{"formula": "monoclinic MgAgGaSe₃", "sg": "Cm", "xc": "PBEsol", "volume of the unit cell [Å³]": 299.9, "number of formula units Z": 2, "volume per atom [Å³]": 25.00}
{"formula": "Sc2Co4SnGe", "sg": "P4/mmm", "xc": "PBEsol", "volume of the unit cell [Å³]": 107.9, "number of formula units Z": 1}
{"formula": "tetragonal ZnHg₃S₄", "sg": "I-42m", "xc": "r2SCAN0+SOC", "volume of the unit cell [Å³]": 379.0, "number of atoms in the cell": 16, "volume per atom [Å³]": 23.69}
{"formula": "rhombohedral InSbSeTe₂", "sg": "R3m", "xc": "LDA", "volume of the unit cell (hexagonal axes, Z = 3) [Å³]": 425.2}
{"formula": "rhombohedral Ba₂CuO₂Br", "sg": "R-3m", "xc": "vdW-DF2", "volume of the unit cell (hexagonal axes) [Å³]": 502.9, "number of formula units Z": 3, "volume per atom [Å³]": 27.94}
{"formula": "Al4SbAsBi2", "sg": "I-4", "xc": "HSE06", "volume of the unit cell [Å³]": 460.8, "number of formula units Z": 2}
{"formula": "trigonal Zr₅Al₂B₈", "sg": "P-3m1", "xc": "r2SCAN", "volume of the unit cell [Å³]": 183.5, "number of formula units Z": 1, "volume per atom [Å³]": 12.23}
{"formula": "orthorhombic Cs₂PbCdBr₃Cl₃", "sg": "Cmmm", "xc": "PBE", "volume of the unit cell [Å³]": 733.0, "number of atoms in the cell": 20}
{"formula": "monoclinic Lu₂S₂O₆ClF", "sg": "Pm", "xc": "SevenNet-0 (machine-learned potential)", "volume of the unit cell [Å³]": 213.8, "number of formula units Z": 1, "volume per atom [Å³]": 17.81}
{"formula": "tetragonal La₂NiAl₄Ge₂", "sg": "I4/mmm", "xc": "r2SCAN+rVV10", "volume of the unit cell (Z = 2) [Å³]": 359.7}
{"formula": "orthorhombic TiV₂NbO₈", "sg": "Cmm2", "xc": "PBE", "volume of the unit cell (24 atoms) [Å³]": 258.5}
{"formula": "anatase HfO2", "sg": "I41/amd", "xc": "rVV10", "volume of the unit cell [Å³]": 171.9, "number of formula units Z": 4}
{"formula": "triclinic TlNiInI₆", "sg": "P-1", "xc": "r2SCAN+U", "volume of the unit cell [Å³]": 3357, "number of atoms in the cell": 72}
{"formula": "tetragonal In₂PAs", "sg": "P-4m2", "xc": "PBE+D3", "volume of the unit cell (4 atoms) [Å³]": 110.2, "volume per atom [Å³]": 27.55}
{"formula": "CsH2PO4", "sg": "P21/m", "xc": "PBE", "volume of the unit cell [Å³]": 247.6, "number of atoms in the cell": 16, "volume per atom [Å³]": 15.48}
{"formula": "orthorhombic K₅ClI₄", "sg": "Immm", "xc": "rev-vdW-DF2", "volume of the unit cell [Å³]": 821.7, "number of atoms in the cell": 20, "volume per atom [Å³]": 41.08}